Calculated properties

When In migration by the interstitial mechanism in GaP (zinc-blende, charge +1) is calculated with HSE, the 3D migration barrier is 1.20 eV.
When V2W4Al3C3 (space group C2/c) is calculated with r²SCAN, the V 3d orbital occupancy per atom is 3.9, the normalized first moment of the occupied V 3d projected density of states about E_F is -2.77 eV, the W 5d orbital occupancy per atom is 5.0, the normalized first moment of the occupied W 5d projected density of states about E_F is -3.95 eV, the Al 3p orbital occupancy per atom is 2.3 and the normalized first moment of the occupied Al 3p projected density of states about E_F is -4.08 eV.
We ran r²SCAN+rVV10 on the potassium copper selenide KCuSe (space group Cmcm) and found that its average Bader charge of K is 0.81 e, its average Bader charge of Cu is 0.15 e and its average Bader charge of Se is -0.96 e.
We ran r²SCAN+rVV10 with HSE06 band edges on rhombohedral BaTiO3(11-20) grown on tetragonal ZnSnP2(110) and found that its valence band offset of BaTiO3 with respect to ZnSnP2 is -3.39 eV and its conduction band offset of BaTiO3 with respect to ZnSnP2 is -1.44 eV.
We ran TASK on the (1 1 0) surface of wolframite-type magnesium molybdate (slab thickness = 10.9 Å) and found that its E_vac − E_VBM is 7.97 eV.
We ran r²SCAN on the (1 0 3) surface of Ba2 F2 Mn2 O1 Se2 (space group I4/mmm) (a half-occupied layer of MnO termination above Se, from the bulk band edges) and found that its E_vac − E_VBM is 3.76 eV.
We ran r²SCAN on Zr2TaMn intermetallic (space group P4mm) and found that its principal component of the electric field gradient at the tantalum site is 11.6 ×10²¹ V/m², its electric field gradient asymmetry η at the tantalum nucleus is 0.00, its unsigned quadrupole coupling constant (QCC) of Ta is 889 MHz, its frequency of the uppermost Ta NQR line is 190 MHz and its principal component of the electric field gradient at the manganese site is 0.01 ×10²¹ V/m².
When Ni15Zn4Al intermetallic (space group P4/mmm) is calculated with r²SCAN, the E_form is -0.17 eV atom⁻¹.
When the yttrium gold silicide Y2Au3Si (space group Fmmm) is calculated with r²SCAN, the absorption cross section per unit volume of a small sphere in water from 400 to 700 nm is 27 μm²/μm³ and the absorption cross section per unit volume of a small sphere in water from 700 to 1350 nm is 5.8 μm²/μm³.
When Sr2SiSe4 (space group Pnma) is calculated with r²SCAN+rVV10, the electron effective mass along c is 0.65 mₑ, the m_e* along b is 0.68 mₑ and the conduction-band effective mass along a is 7.3 mₑ.
We ran r²SCAN+rVV10 on C10H9AgF3N3O3S (space group P-1) and found that its ΔE_hull is 324 meV/atom, its cohesive energy E_c is 4.73 eV atom⁻¹ and its crystal density is 2.13 g cm⁻³.
We ran GGA-PBEsol on PtPd2Cd intermetallic (space group P4/mmm) and found that its lowest Γ-point phonon frequency excluding acoustic modes (imaginary reported as negative) is 119.3 cm-1.
When the scandium palladium silicide Sc2Pd2Si3 (space group Cmcm) is calculated with r²SCAN, the imaginary dielectric function ε_2 (interband only) at 0.5 eV is 41, the imaginary dielectric function ε_2 (interband only) at 0.75 eV is 28, the imaginary dielectric function ε_2 (interband only) at 1 eV is 24, the imaginary dielectric function ε_2 (interband only) at 1.25 eV is 23, the imaginary dielectric function ε_2 (interband only) at 1.5 eV is 23 and the imaginary dielectric function ε_2 (interband only) at 2 eV is 20.
When ordered Ba0.75Ca0.25O (space group Amm2) is calculated with r²SCAN, the principal component of the electric field gradient at the calcium site is -2.20 ×10²¹ V/m², the electric field gradient asymmetry η at the calcium nucleus is 0.31, the unsigned quadrupole coupling constant (QCC) of Ca is 2.17 MHz and the frequency of the uppermost Ca NQR line is 0.460 MHz.
We ran r²SCAN on Ag2AlF5 (space group Cmcm) and found that its mean atomic volume is 12.8 Å3/atom.
We ran HSE on the cobalt tin bromide CoSnBr6 (space group C2/c) and found that its calculated electronic band gap is 2.88 eV.
We ran r²SCAN+rVV10 with HSE06 band edges on Fm-3m NaCl(110) on Cmce LaOS(201) and found that its valence band offset of NaCl with respect to LaOS is -3.08 eV and its conduction band offset of NaCl with respect to LaOS is 1.09 eV.
When P2 Se6 Tb1 Tl1 (space group P2_1) is calculated with r²SCAN and r²SCAN+rVV10 (remark: signs depend on the cell's orientation), the lattice contribution to the linear electro-optic coefficient r22 is -1.23 pm/V, the lattice contribution to the linear electro-optic coefficient r61 is -0.65 pm/V, the lattice contribution to the linear electro-optic coefficient r43 is 0.38 pm/V, the lattice contribution to the linear electro-optic coefficient r12 is -0.13 pm/V, the lattice contribution to the linear electro-optic coefficient r63 is 0.21 pm/V and the lattice contribution to the linear electro-optic coefficient r32 is 0.41 pm/V.
When hole self-trapping in Ag1 In1 S1 Se1 (space group Cc) is calculated with r²SCAN+rVV10 (remark: no self-trapped carrier was found), the E_trap is 0.00 eV.
We ran r²SCAN on La2RhSi3 (space group Fmmm) and found that its principal component of the electric field gradient at the rhodium site is 17.2 ×10²¹ V/m² and its electric field gradient asymmetry η at the rhodium nucleus is 0.08.
We ran r²SCAN+rVV10 on the rhodium vanadium telluride RhVTe4 (space group Cm) and found that its (ρλ)_max (worst transport axis) is 98.0 ×10⁻¹⁶ Ω m².
We ran DD-RSH-CAM on C2H18CdN2O12S2 (space group P-1) (+0.8% (001) biaxial strain) and found that its calculated electronic band gap is 9.89 eV.
When Pt(001) on BaO(001) (rock salt structure) is calculated with r²SCAN+rVV10 with HSE06 band edges, the electron injection barrier is 1.43 eV.
When P2 Si1 Zr6 (space group P-62m) is calculated with BEEF-vdW, the DOS within ~0.2 eV of E_F is 0.339 states/eV per atom.
When cobalt hexafluorosilicate (space group R-3) is calculated with r²SCAN+U, the net spin moment is 0.00 Bohr magnetons per atom.
When the calcium platinum copper germanide CaPtCuGe2 (space group I-4m2) is calculated with r²SCAN, the absorption cross section per unit volume of a small sphere in water from 400 to 700 nm is 24 μm²/μm³ and the absorption cross section per unit volume of a small sphere in water from 700 to 1350 nm is 7.7 μm²/μm³.
We ran r²SCAN on Ru2AgCu3 intermetallic (space group Amm2) and found that its DOS within ~0.2 eV of E_F is 1.050 states/eV per atom.
We ran r²SCAN on the calcium aluminum phosphide CaAl5P3 (space group Pm) and found that its E_form is -0.62 eV atom⁻¹.
We ran SCAN on a Zr_Sc center (site 1 of 3) in scandium(III) sulfide (space group R-3) (1 of 12 replaced) (remark: doubtful: it includes the strain energy of another functional's geometry) and found that its substitution energy is 1.21 eV.
In the lab, TmTe (Fm-3m) shows a = 6.33 Å (NaCl structure). When rocksalt thulium monotelluride (space group Fm-3m) (4f electrons not frozen in the core) is calculated with r²SCAN0, the a is 6.397 Å.
When tetragonal AlInAs2(100) [zincblende (110)]/tetragonal CdGeAs2(110) is calculated with r²SCAN+rVV10, the interfacial separation energy per unit area is 1.59 J/m², the closest approach of atoms across the junction is 2.42 Å and the interface dipole energy is 0.09 eV.
We ran WC on a C_Se center in chalcopyrite silver aluminum selenide (1 of 16 replaced) (remark: doubtful: it includes the strain energy of another functional's geometry) and found that its substitution energy is 4.14 eV.